DFT results

CaAg₂P₂ in I4/mmm
functional: r2SCAN
hull distance: 123 meV atom⁻¹
E_coh per atom: 3.37 eV atom⁻¹
total density of states (TDOS) at EF: 0.38 per eV per atom
unenhanced Sommerfeld coefficient γ: 4.50 mJ/(mol K²)
density: 5.53 g cm⁻³